Compound  Space group  System  Method  Remark  Result
Y3Ni2Ge3  Cmcm  -  DFT (r2SCAN)  -  Fermi-level DOS projected onto Y 4d orbitals (per eV per Y atom) 0.35; Fermi-level DOS projected onto Ni 3d orbitals (per eV per Ni atom) 0.33; Fermi-level DOS projected onto Ge 4s orbitals (per eV per Ge atom) 0.012; Fermi-level DOS projected onto Ge 4p orbitals (per eV per Ge atom) 0.19
MnFe6B2  Immm  -  DFT (r2SCAN)  -  magnetization 2.22 T; spin polarization at the Fermi level -38 %
C7H8N2O4S  P-1  -  r2SCAN+rVV10  -  11 component of the elastic stiffness tensor in Voigt notation 17.9 GPa; 12 component of the elastic stiffness tensor in Voigt notation 8.4 GPa; 13 component of the elastic stiffness tensor in Voigt notation 11.6 GPa; 22 component of the elastic stiffness tensor in Voigt notation 38.9 GPa; 23 component of the elastic stiffness tensor in Voigt notation 8.0 GPa; 33 component of the elastic stiffness tensor in Voigt notation 27.2 GPa
FrAuSiS3  C2/m  -  r2SCAN+rVV10  -  hull distance 0.0 meV atom⁻¹; mass per unit volume 5.27 g/cm³; ΔE_f with SOC -0.901 eV atom⁻¹
Cs3VCl6  P21/c  -  r2SCAN+U+rVV10  -  calculated lowest direct bandgap 1.68 eV
Pb3GeO5  P21  As_Ge defect, growth conditions giving the lowest defect formation energy  r2SCAN with HSE06 band edges  -  formation energy at the VBM for charge state +1 -1.88 eV; formation energy at the VBM for charge state -1 3.03 eV
Ba5Nb2O9(O2)  C2/c  -  r2SCAN+rVV10  -  formation energy from the elements -3.04 eV atom⁻¹
zinc orthotitanate  Imma  Be_i defect  the study of a defect (r2SCAN, against HSE06's band edges, with one trapped carrier's self-interaction removed)  -  ΔE_f of the defect at midgap under optimal growth conditions for its formation -0.14 eV; interstitial formation energy at mid-gap (elemental reference) -2.82 eV
C14H18ClNO3  P-1  -  r2SCAN+rVV10  -  N 2p electron count per atom (filled states) 3.8; N 2p-band center vs. VBM (occupied states) -5.35 eV; Cl 3p electron count per atom (filled states) 5.1; Cl 3p-band center vs. VBM (occupied states) -3.85 eV
europium oxyiodide  P4/nmm  -  r2SCAN+rVV10  -  plasma energy 1.08 eV; Fermi velocity v_F (rms) 1.28 ×10⁵ m/s; product of resistivity and mean free path 65.2 ×10⁻¹⁶ Ω m²; minimum plasma frequency 0.60 eV; maximum plasma frequency 1.26 eV; ρλ along the most favorable axis 50.6 ×10⁻¹⁶ Ω m²
FeNi2Pt3  Cmmm  -  DFT (r2SCAN)  -  magnitude of the spin contribution to the iron magnetic moment in the presence of SOC 3.39 μB; magnitude of the spin contribution to the nickel magnetic moment in the presence of SOC 0.89 μB; magnitude of the spin contribution to the platinum magnetic moment in the presence of SOC 0.38 μB; total spin magnetic moment with spin-orbit coupling 6.05 μB per formula unit
GdInF6  Fm-3m  -  hybrid DFT (HSE06)  -  calculated lowest direct bandgap 8.22 eV
TlCu15Mo8O32  C2  -  r2SCANh  -  calculated energy gap 2.23 eV
MgNiF5  C2/c  -  r2SCAN+U  -  first-order pressure coefficient of the electronic gap 0.9 meV/GPa; calculated band gap volume deformation potential -0.07 eV; calculated slope of the minimum direct gap vs. ln(V/V_0) -0.58 eV; volume scaling exponent of the magnetic moment 0.48; B 83.2 GPa
AgCuIn2Te4  I-4  electrons  r2SCAN + spin-orbit coupling  The undoped crystal's own electrons and holes change the coefficient by 10 μV/K or more up to 10¹⁸ per cm³ at 600 K and up to 10¹⁸ at 900 K, and the second set's often at heavier doping and lower temperature too. Those values hang on the gap, and on giving electrons and holes the same relaxation time. r2SCAN usually makes a gap too narrow. HSE06 gives these bands a gap of 0.75 eV  thermoelectric power (TEP) at 300 K with doping of 1e+18 per cubic centimetre -136 μV/K; thermoelectric power (TEP) at 300 K with doping of 1e+19 per cubic centimetre -48 μV/K; thermoelectric power (TEP) at 300 K with doping of 1e+20 per cubic centimetre -48 μV/K
Cs3LiTh2Se6  C2/m  -  r2SCAN+rVV10  -  hull distance 23 meV atom⁻¹; E_coh 4.54 eV atom⁻¹; mass per unit volume 5.51 g/cm³; ΔE_f with SOC -1.803 eV atom⁻¹
La3AgAu2  P4/mmm  -  DFT (r2SCAN)  -  unscreened intraband plasma energy 5.02 eV; minimum unscreened ħω_p over polarizations 4.64 eV; lowest plasmon energy ħω_pl 10.49 eV; plasmonic figure of merit −ε′/ε″ at 633 nm 0.21; solar absorptance at zero transmittance 39 %; T_lum (film thickness 10 nm) 33 %
Hg2TiV2S6  C2/m  -  r2SCAN+rVV10  -  magnitude of the spin contribution to the titanium magnetic moment in the presence of SOC 0.17 μB; magnitude of the spin contribution to the vanadium magnetic moment in the presence of SOC 1.21 μB; total spin magnetic moment with spin-orbit coupling 2.58 μB per formula unit
SrLa2Rh4As4  Pmmm  -  DFT (r2SCAN)  -  real relative permittivity (n² − k²) at 633 nm 3.8; imaginary permittivity ε″ at 633 nm 16
RbPtH2  Cmcm  -  PET-MAD-S 1.6 (machine-learned potential)  -  average volume per atom 20.5 Å³/atom
BaMgIn6  P4/mmm  -  DFT (r2SCAN)  -  average Bader charge of Ba 1.26 e; average Bader charge of Mg 1.40 e; average Bader charge of In -0.44 e
Sr2La2MgTi3O12  P21/c  -  r2SCAN + spin-orbit coupling  -  magnitude of the valence-band spin splitting 0.00 meV; valence-band spin-splitting strength α_v 0.00 eV Å; magnitude of the conduction-band spin splitting 0.00 meV; spin-splitting coefficient α for conduction electrons 0.00 eV Å
Ca14Zn4Al12O35  F23  -  DFT (r2SCAN)  -  density-of-states mass of conduction electrons 1.3 m0; conduction band effective density of states N_c at 300 K 3.8e+19 per cm³; energy separation to the next conduction band 0.39 eV; hole mass 0.78 m0; hole DOS mass m_dh 3.2 m0; valence-band effective DOS at 300 K 1.4e+20 per cm³
Ba6PtAu2Zn  R3  -  DFT (r2SCAN)  -  elastic shear modulus 8.3 GPa; Young's modulus of elasticity 21.7 GPa; Poisson ratio 0.31; mass per unit volume 5.59 g/cm³; B 19.1 GPa; A_U 0.47